DFT results

According to rSCAN, wurtzite boron phosphide (P63mc) has a cell volume (Z = 2) of 46.56 Å³.
At the r2SCAN meta-GGA level, Sr3Ga2Se6 (I4/mmm) shows a volume of the conventional unit cell of 608.4 Å³, a number of formula units Z of 2 and a volume per atom of 27.65 Å³.
According to HSE06 hybrid DFT, BaAg2Si2 (I4/mmm) has a unit-cell volume (10 atoms) of 218.4 Å³.
At the SevenNet-0+D3(BJ) (machine-learned potential) level, antimony selenoiodide (Pnma) shows a volume of the unit cell of 393.9 Å³ and a number of atoms in the cell of 12.
According to r2SCAN+rVV10, SnGe3O4 (I4mm) has a volume of the unit cell of 233.3 Å³ and a number of formula units Z of 2.
According to MACE-MPA-0 (machine-learned potential), Ti6AlSiC4 (P-6m2) has a unit cell volume of 148.2 Å³ and a number of atoms in the cell of 12.
At the r2SCAN-L level, IrPdSi (P4/nmm) shows a volume of the conventional unit cell (6 atoms) of 86.25 Å³.
At the DFT (PBEsol) level, lanthanum niobate (P2/c) shows a volume of the conventional unit cell (Z = 2) of 162.1 Å³.
According to DFT (PBE), Ge3Sb4 (P63/m) has a unit cell volume (Z = 2) of 483.3 Å³.
At the PET-OMat-S (machine-learned potential) level, NbFeSb (F-43m) shows a unit cell volume (Z = 4) of 211.9 Å³ and a volume per atom of 17.65 Å³.
At the MACE-MPA-0+D3(BJ) (machine-learned potential) level, ordered In0.5Ga0.5AlSe3 (R3) shows a conventional cell volume (hexagonal axes, 30 atoms) of 652.0 Å³.
According to r2SCAN+U, Ti2V2O7 (C2/m) has a unit cell volume (22 atoms) of 266.6 Å³.